DFT results

CaAg4Bi2 (space group R-3m) | DFT-PBE | volume of the conventional unit cell (hexagonal axes): 500.4 Å³ | number of formula units Z: 3 | volume per atom: 23.83 Å³
ZrMnNi (space group Amm2) | DFT-r2SCAN | volume of the unit cell: 365.3 Å³ | number of atoms in the cell: 24
ZrVCu2Ga4 (space group P4mm) | DFT-r2SCAN | volume of the unit cell (8 atoms): 121.3 Å³
NdNi2Sb2 (space group P4/nmm) | DFT-r2SCAN | unit cell volume: 199.4 Å³ | number of formula units Z: 2
MgVGe (space group P4/nmm) | MACE-MPA-0 (machine-learned potential) | cell volume V (Z = 2): 101.0 Å³
ScCu2AgGa2 (space group P-3m1) | DFT-r2SCAN | conventional cell volume: 93.00 Å³ | number of atoms in the cell: 6
Cs2PtC2 (space group P-3m1) | DFT-PBEsol | cell volume V (Z = 1): 141.1 Å³
EuZnGaO4 (space group R3m) | DFT-r2SCAN | volume of the unit cell (hexagonal axes): 266.5 Å³ | number of atoms in the cell: 21
NiSn2 (space group I4/mcm) | r²SCAN+rVV10 | volume of the unit cell (Z = 4): 221.9 Å³
V3WC4 (space group P4/mmm) | HSEsol | conventional cell volume: 71.94 Å³ | number of formula units Z: 1
RuIrNi4Al2C (space group P4/mmm) | DFT-PBEsol | volume of the conventional unit cell: 207.4 Å³ | number of formula units Z: 2
ZnCd3Te4 (space group P-43m) | DFT-r2SCAN | unit cell volume: 268.3 Å³ | number of formula units Z: 1 | volume per atom: 33.54 Å³
ThSi2-type BaGe2 (space group I41/amd) | DFT-PBEsol | volume of the unit cell: 325.4 Å³ | number of atoms in the cell: 12
TiSn2O6 (space group P-31m) | DFT-r2SCAN | conventional cell volume (9 atoms): 101.9 Å³
H2O (space group C2221) | SevenNet-l3i5+D3(BJ) (machine-learned potential) | unit cell volume (Z = 8): 202.8 Å³
VCrPt14 (space group P4/mmm) | DFT-r2SCAN | unit-cell volume: 240.2 Å³ | number of atoms in the cell: 16